Calculated properties

compound & symmetry & theory & remark & mean distance from the Fe site to its 6 nearest neighbours [Å] \\
\hline
monoclinic iron orthovanadate & #12 & DFT-r2SCAN & not the ground state & 2.005 \\